At the SOGGA level, TaNbAu8 [Cmmm] shows a volume of the unit cell of 335.4 Å³, a number of formula units Z of 2 and a volume per atom of 16.77 Å³.
According to GAM, Ga2BN3 [Imm2] has a unit cell volume of 117.5 Å³, a number of formula units Z of 2 and a volume per atom of 9.792 Å³.
At the PET-OMat-S (machine-learned potential) level, CoAlRuCu [I4/mmm] shows a volume of the conventional unit cell of 200.3 Å³ and a number of formula units Z of 4.
According to DFT (r2SCAN), Hf₂NiPt [Pmma] has a unit cell volume of 139.3 Å³, a number of atoms in the cell of 8 and a volume per atom of 17.41 Å³.